VRu<sub>3</sub> (#221)
functional: vdW-DF-C09
volume of the unit cell (4 atoms): 53.47 Å³

NaUSe4 (R-3m)
functional: SevenNet-l3i5 (machine-learned potential)
remark: doubtful: it relaxed to a cell whose proportions differ from the given one's by over 8%
unit-cell volume (hexagonal axes): 475.9 Å³
number of atoms in the cell: 18

PtAgIr<sub>6</sub> (#123)
functional: HSE06 hybrid DFT
conventional cell volume: 115.6 Å³
number of formula units Z: 1

Y<sub>2</sub>PtZn (#11)
functional: r2SCAN meta-GGA
volume of the unit cell: 181.0 Å³
number of atoms in the cell: 8